Computed values

Within DFT (LDA), tetragonal GaRh₂U₂ (P4/mbm, No. 127) is found to have a N(E) within ~0.2 eV of E_F of 2.154 states/eV per atom, a spin polarization ratio near the Fermi energy of 38.38 % and a largest local magnetic moment (spin contribution) of 0.674 μ_B.
rhombohedral B₂Re (R3̄m, No. 166) was studied in DFT-PBEsol, where its N(E) within ~0.2 eV of E_F equals 0.280 states/eV per atom.
tetragonal Fe₂Si₂U (I4/mmm, No. 139) (+2.25% equibiaxial strain in (001), other strain components zero) was studied in LDA (VWN), where its N(E) within ~0.2 eV of E_F equals 0.899 states/eV per atom, its spin polarization ratio near the Fermi energy equals -1.81 % and its largest local magnetic moment (spin contribution) equals 0.326 μ_B.
KPdF6 (R-3m) (-3.6% uniaxial strain along [1-100]) was studied in vdW-DF3-opt1, where its N(E) within ~0.2 eV of E_F equals 1.067 states/eV per atom.
tetragonal Sr₂Zn (I4/mmm, No. 139) was studied in DFT (LDA) (remark: doubtful), where its N(E) within ~0.2 eV of E_F equals 0.786 states/eV per atom and its ⟨v_F⟩ equals 4.361 10⁵ m/s.
monoclinic Ag₃Cu₄Ni (P2/m, No. 10) was studied in DFT-r2SCAN, where its N(E) within ~0.2 eV of E_F equals 0.384 states/eV per atom.
tetragonal CuLaNiSi₂ (I4̄m2, No. 119) was studied in DFT (LDA), where its N(E) within ~0.2 eV of E_F equals 0.416 states/eV per atom.
The (112̄0) surface of hexagonal CScSnZr (P6₃mc, No. 186) (thickness t = 6.7 Å) was studied in DFT-r2SCAN, where its N(E) within ~0.2 eV of E_F equals 0.628 states/eV per atom.
trigonal BaHg₂Sb₂Sr (P3̄m1, No. 164) was studied in DFT-r2SCAN, where its N(E) within ~0.2 eV of E_F equals 0.314 states/eV per atom.
Within LDA (VWN), orthorhombic CuLa₂Pt (Amm2, No. 38) is found to have a N(E) within ~0.2 eV of E_F of 0.955 states/eV per atom and a ⟨v_F⟩ of 3.482 10⁵ m/s.
trigonal S₃TaTeZr (P3m1, No. 156) was studied in r2SCAN-L, where its N(E) within ~0.2 eV of E_F equals 0.598 states/eV per atom.
Within r2SCAN-L, hexagonal GeN₂PV₄ (P6̄m2, No. 187) is found to have a N(E) within ~0.2 eV of E_F of 0.719 states/eV per atom.
The (010) surface of TiTaMo2 (Cmcm) (8.9 Å film) was studied in r2SCAN+SOC, where its N(E) within ~0.2 eV of E_F equals 1.040 states/eV per atom.
rock salt HfN (strained +1.8% in shear between [110] and [001]) was studied in DFT-HSE06, where its N(E) within ~0.2 eV of E_F equals 0.263 states/eV per atom, its ⟨v_F⟩ equals 12.36 10⁵ m/s, its E_strained − E_unstrained equals 1.184 meV per atom and its shearing stress equals 2.069 GPa.
Within DFT-HSE06, Ta2W3CN4 (P3m1) is found to have a N(E) within ~0.2 eV of E_F of 0.299 states/eV per atom.
Within DFT-PBEsol, rhombohedral AgPt₂Rh₄Ru (R3̄m, No. 166) is found to have a N(E) within ~0.2 eV of E_F of 1.370 states/eV per atom, a spin polarization ratio near the Fermi energy of -7.06 % and a largest local magnetic moment (spin contribution) of 1.137 μ_B.
Within r2SCAN+rVV10, tetragonal CrRu₄V₅ (P4/mmm, No. 123) is found to have a N(E) within ~0.2 eV of E_F of 1.096 states/eV per atom.
monoclinic C₃Mo₂Ti₂ (C2/m, No. 12) was studied in AM05, where its N(E) within ~0.2 eV of E_F equals 0.363 states/eV per atom.
Within DFT-r2SCAN, orthorhombic Bi₂Fe (Pnnm, No. 58) is found to have a N(E) within ~0.2 eV of E_F of 0.480 states/eV per atom, a spin polarization ratio near the Fermi energy of -4.06 % and a largest local magnetic moment (spin contribution) of 2.567 μ_B.
Within DFT (LDA), Pd4AuCuSn2 (Pmmm) (-4.5% biaxial strain in the (001) plane) is found to have a N(E) within ~0.2 eV of E_F of 0.497 states/eV per atom, an E_strained − E_unstrained of 43.58 meV per atom and an average in-plane stress (tensile positive) of -11.35 GPa.
NaCl-type GaTe (uniaxially strained by +0.5% along [110]) was studied in LAK, where its N(E) within ~0.2 eV of E_F equals 0.421 states/eV per atom, its ⟨v_F⟩ equals 10.84 10⁵ m/s, its E_strained − E_unstrained equals 0.102 meV per atom and its uniaxial tensile stress (negative in compression) equals 0.354 GPa.
Within DFT-HSE06, tetragonal Al₃Rh₂W (P4/mmm, No. 123) is found to have a N(E) within ~0.2 eV of E_F of 0.342 states/eV per atom.
Within DFT-r2SCAN, rhombohedral C₃V₂Zr₂ (R3m, No. 160) (in the Ta₂V₂C₃ lattice) is found to have a N(E) within ~0.2 eV of E_F of 0.410 states/eV per atom.
monoclinic Te₄TiZr (C2/m, No. 12) (ε = +2.4% along [100], all other strain components zero) was studied in HSE06+D3(BJ), where its N(E) within ~0.2 eV of E_F equals 0.222 states/eV per atom.
Within DFT-r2SCAN, tetragonal SbTiZr (I4mm, No. 107) is found to have a N(E) within ~0.2 eV of E_F of 0.998 states/eV per atom, a ⟨v_F⟩ of 2.349 10⁵ m/s, a free-carrier plasma energy averaged over all directions of 3.020 eV, a ħω_p,ab of 2.629 eV, a free-carrier plasma energy in the c direction of 3.679 eV and a direction-averaged ρλ of 14.44 10⁻¹⁶ Ω m².
Within BLYP, tetragonal PdTi₄ (I4/mmm, No. 139) is found to have a N(E) within ~0.2 eV of E_F of 1.406 states/eV per atom.
hexagonal Ir₃SrZn₂ (P6/mmm, No. 191) was studied in DFT-PBEsol, where its N(E) within ~0.2 eV of E_F equals 1.101 states/eV per atom.
A15 IrV₃ (strained +0.75% in shear between [001] and [110]) was studied in MS0, where its N(E) within ~0.2 eV of E_F equals 0.440 states/eV per atom, its E_strained − E_unstrained equals 0.214 meV per atom and its shearing stress equals 0.711 GPa.
Within DFT (LDA), CoPtNiSi3 (Pmm2) (-0.5% biaxial strain in the (100) plane) is found to have a N(E) within ~0.2 eV of E_F of 0.551 states/eV per atom.
The (101) surface of tetragonal As₄CaCo₄La (P4/mmm, No. 123) (thickness t = 14.8 Å) was studied in vdW-DF2, where its N(E) within ~0.2 eV of E_F equals 0.642 states/eV per atom, its spin polarization ratio near the Fermi energy equals 14.40 % and its largest local magnetic moment (spin contribution) equals 0.679 μ_B.
Within DFT-r2SCAN, tetragonal Pd₅TiZn (P4/mmm, No. 123) is found to have a N(E) within ~0.2 eV of E_F of 0.623 states/eV per atom.
Within vdW-DF2, HfIrAl (F-43m) is found to have a N(E) within ~0.2 eV of E_F of 1.882 states/eV per atom and a ⟨v_F⟩ of 1.788 10⁵ m/s.